{"formula": "PtPd2", "sg": "P-3m1", "xc": "HISS+SOC", "cell volume (3 atoms) [Å³]": 44.59}
{"formula": "TiTa4Mo", "sg": "P-1", "xc": "DFT-PBEsol", "unit cell volume [Å³]": 102.0, "number of atoms in the cell": 6}
{"formula": "Pb4SnS3Te2", "sg": "Imm2", "xc": "DFT (LDA)", "unit cell volume (Z = 2) [Å³]": 555.1, "volume per atom [Å³]": 27.76}
{"formula": "Sc3Fe2RuSi3", "sg": "Amm2", "xc": "DFT-PBEsol", "conventional cell volume [Å³]": 259.9, "number of formula units Z": 2}
{"formula": "Cd3InGa2Sb3S3", "sg": "Cm", "xc": "optPBE-vdW", "unit cell volume [Å³]": 707.2, "number of atoms in the cell": 24}
{"formula": "ordered CuGa0.5Al0.5Se2", "sg": "I-4", "xc": "DFT (r2SCAN)", "unit-cell volume (16 atoms) [Å³]": 347.4}
{"formula": "1T-NbSe2", "sg": "P-3m1", "xc": "GFN1-xTB (tight binding)", "unit cell volume (3 atoms) [Å³]": 51.83, "volume per atom [Å³]": 17.28}
{"formula": "C6H5IN2", "sg": "P-1", "xc": "PET-MAD-S 1.6+D3(BJ) (machine-learned potential)", "unit cell volume [Å³]": 360.2, "number of formula units Z": 2}
{"formula": "InSn2Bi", "sg": "P4/mmm", "xc": "r2SCAN+rVV10", "volume of the unit cell (Z = 1) [Å³]": 111.8}
{"formula": "GeTe", "sg": "Pnma", "xc": "r2SCAN+rVV10", "conventional cell volume (8 atoms) [Å³]": 226.8}
{"formula": "ZnO", "sg": "P6_3/mmc", "xc": "r2SCAN+D3(BJ)", "unit cell volume [Å³]": 54.43, "number of formula units Z": 2}
{"formula": "Mo2Cu3", "sg": "P4/nmm", "xc": "DFT-PBEsol", "unit-cell volume (10 atoms) [Å³]": 129.7}
{"formula": "TaGe", "sg": "F-43m", "xc": "DFT-PBEsol", "volume of the unit cell (Z = 4) [Å³]": 193.0}
{"formula": "MgAl3O", "sg": "P3m1", "xc": "DFT (r2SCAN)", "conventional cell volume [Å³]": 1082, "number of atoms in the cell": 80}
{"formula": "CoRu3Pd4Si4", "sg": "I-42m", "xc": "r2SCAN+rVV10", "unit cell volume (Z = 2) [Å³]": 335.6}
{"formula": "HfW3O8", "sg": "P3m1", "xc": "DFT (r2SCAN)", "unit cell volume (12 atoms) [Å³]": 138.5}
{"formula": "KLa6Hf10Se6S20", "sg": "C2/m", "xc": "DFT (r2SCAN)", "unit cell volume (86 atoms) [Å³]": 2171}
{"formula": "Gd6TeO12", "sg": "R-3", "xc": "SOGGA11", "unit cell volume (hexagonal axes) [Å³]": 833.5, "number of formula units Z": 3}
{"formula": "Lu2RuCoC2", "sg": "Pmmm", "xc": "MACE-MPA-0 (machine-learned potential)", "unit-cell volume (6 atoms) [Å³]": 88.78, "volume per atom [Å³]": 14.80}
{"formula": "CIN", "sg": "P4/nmm", "xc": "rVV10", "volume of the conventional unit cell [Å³]": 157.4, "number of atoms in the cell": 6, "volume per atom [Å³]": 26.23}
{"formula": "LaFe2TiO6", "sg": "P3m1", "xc": "DFT-PBE", "cell volume V [Å³]": 116.7, "number of formula units Z": 1}
{"formula": "Y3CuZrS7", "sg": "P6_3mc", "xc": "DFT (r2SCAN)", "volume of the conventional unit cell [Å³]": 517.4, "number of formula units Z": 2, "volume per atom [Å³]": 21.56}
{"formula": "BiSbO4", "sg": "Cmmm", "xc": "MACE-MPA-0 (machine-learned potential)", "unit cell volume (12 atoms) [Å³]": 176.9, "volume per atom [Å³]": 14.74}
{"formula": "La2PdGa", "sg": "P4/mmm", "xc": "r2SCAN+SOC", "unit cell volume (Z = 1) [Å³]": 103.2}
{"formula": "GdScO3", "sg": "Pnma", "xc": "DFT-PBE", "cell volume [Å³]": 255.0, "number of atoms in the cell": 20}
{"formula": "BiCoGaO6", "sg": "P2_1", "xc": "r2SCAN+U+rVV10", "volume of the conventional unit cell [Å³]": 919.4, "number of formula units Z": 8}
{"formula": "TiGeO4", "sg": "F-43m", "xc": "MACE-MPA-0 (machine-learned potential)", "volume of the conventional unit cell (Z = 4) [Å³]": 554.7}
{"formula": "Rb2NaCaF6", "sg": "Fm-3m", "xc": "SCAN+rVV10", "cell volume (Z = 4) [Å³]": 672.5}
{"formula": "Ca18CrS19", "sg": "P-1", "xc": "DFT (r2SCAN)", "cell volume V (Z = 1) [Å³]": 865.3, "volume per atom [Å³]": 22.77}
{"formula": "ZnBeSe2", "sg": "I-42d", "xc": "r2SCAN+rVV10", "unit cell volume [Å³]": 312.8, "number of atoms in the cell": 16, "volume per atom [Å³]": 19.55}
{"formula": "TaMo", "sg": "Cmmm", "xc": "DFT-PBE", "volume of the unit cell [Å³]": 67.60, "number of formula units Z": 2}
{"formula": "Co3Cu", "sg": "C2/m", "xc": "DFT-PBEsol", "unit cell volume [Å³]": 84.88, "number of formula units Z": 2, "volume per atom [Å³]": 10.61}